Computed values

Cu7Zr2 (C2/m) was studied in r²SCAN, where its cell volume V (18 atoms) equals 247.5 Å³.